Calculated properties

r²SCAN+rVV10 predicts that Br₈Cs₂Np in C2/m, No. 12 has a ΔH_f of -1.49 eV per atom.
r²SCAN+rVV10 gives Al2BiSb in I-42d a ΔH_f of -0.10 eV per atom.
r2SCAN meta-GGA predicts that Nb₄Ru₅Zn in P4/mmm, No. 123 has a ΔH_f of -0.30 eV per atom.
GAM gives LiIn2PS2 in I-4m2 a ΔH_f of -0.56 eV per atom.
r2SCAN meta-GGA gives AuNb in Cmme, No. 67 a ΔH_f of -0.15 eV per atom.
r2SCAN meta-GGA predicts that BaCaO₆Ti₂ in Amm2, No. 38 has a ΔH_f of -3.44 eV per atom.
r²SCAN+D4 gives Sb in P3̄m1, No. 164 a ΔH_f of 0.06 eV per atom. Experimentally, Sb (amorphous, IV explosive) has a formation enthalpy of 2.54 kcal/mol (298 K).
vdW-DF3-opt2 gives rock-salt LaSe in Fm3̄m, No. 225 a ΔH_f of -2.04 eV per atom. In the lab, LaSe (Fm-3m) shows a formation enthalpy of -398.5 kJ/mol (298.15 K, derived from measured atomisation enthalpy, Knudsen effusion mass spectrometry).
r2SCAN meta-GGA gives Ba₂GdO₆Pa in Fm3̄m, No. 225 a ΔH_f of -3.56 eV per atom.
PBEsol+D3(BJ) gives Au2CdSnS4 in I-42m a ΔH_f of -0.27 eV per atom.
r2SCAN meta-GGA predicts that BaPtGe3 in I4mm has a ΔH_f of -0.68 eV per atom.
r²SCAN+rVV10 predicts that AgCuSb₂Se₄ in C2, No. 5 has a ΔH_f of -0.19 eV per atom.
DFT (PBEsol) gives BeAlSiO4(OH) in P21/c a ΔH_f of -2.64 eV per atom. In the lab, BeAlSiO4(OH) (P21/c) shows a formation enthalpy of -2533 kJ/mol, or -2.9169 eV/atom (euclase, 298 K).
r²SCAN+rVV10 gives O₁₃Re₂S₂ in Pbcm, No. 57 a ΔH_f of -1.48 eV per atom.
r2SCAN meta-GGA predicts that antifluorite Na₂O has a ΔH_f of -1.36 eV per atom. As measured, Na2O (Fm-3m) has a formation enthalpy of -99 kcal/mol, or -1.43 eV/atom (298 K).
r2SCAN meta-GGA predicts that As₄CuMgSi₂ in I4̄, No. 82 has a ΔH_f of -0.19 eV per atom.
r²SCAN+rVV10 predicts that C₁₀H₂₂O₄SeSn₂ in P1̄, No. 2 has a ΔH_f of -0.32 eV per atom.
r2SCAN meta-GGA gives As₂MgZr₂ in P4/mbm, No. 127 a ΔH_f of -0.96 eV per atom.
BEEF-vdW predicts that rock-salt GdN has a ΔH_f of -1.53 eV per atom. Measurements on it find a formation enthalpy of -331 kJ/mol (rock salt).
DFT-LDA gives Pb3Sn3Se2S4 in P1 (remark: doubtful: it includes the strain energy of another functional's geometry) a ΔH_f of -0.46 eV per atom.
r2SCAN meta-GGA predicts that C₂Cr₃ in R3̄c, No. 167 has a ΔH_f of 0.05 eV per atom. As measured, C2Cr3 (orthorhombic, Pnma) has a formation enthalpy of -0.182 eV/atom (298 K).
r2SCAN meta-GGA gives Mn₆N₇Ti₂ in P4/mmm, No. 123 a ΔH_f of -0.93 eV per atom.
r²SCAN+rVV10 gives Ce2AsBr2 in P-3m1 a ΔH_f of -1.94 eV per atom.
r²SCAN+rVV10 predicts that KPPbS₄ in Pnma, No. 62 has a ΔH_f of -0.82 eV per atom.
vdW-DF3-opt2 gives GePdPt in P4/nmm, No. 129 (remark: doubtful: it includes the strain energy of another functional's geometry) a ΔH_f of -0.44 eV per atom.
DFT (PBEsol) predicts that Au₂LaLuO₆ in R32, No. 155 has a ΔH_f of -1.63 eV per atom.
r2SCAN meta-GGA gives Ca₂S₃Se₃Sn₄ in P2/m, No. 10 a ΔH_f of -1.02 eV per atom.
r2SCAN meta-GGA gives O₁₂Ru₄Sr in P2/m, No. 10 a ΔH_f of -1.21 eV per atom.
r2SCAN meta-GGA predicts that Cm₂Zr₂O₇ in Fd3̄m, No. 227 has a ΔH_f of -3.66 eV per atom.
WC predicts that Hg₃MgSeTe₃ in Amm2, No. 38 (remark: doubtful: it includes the strain energy of another functional's geometry) has a ΔH_f of -0.33 eV per atom.
RPA@r²SCAN predicts that TiTeHI in R3m has a ΔH_f of -0.67 eV per atom.
r2SCAN meta-GGA gives tetragonal Fe2B in I4/mcm a ΔH_f of -0.25 eV per atom. Measurements on it find a formation enthalpy of -71.2 kJ/mol (tetragonal).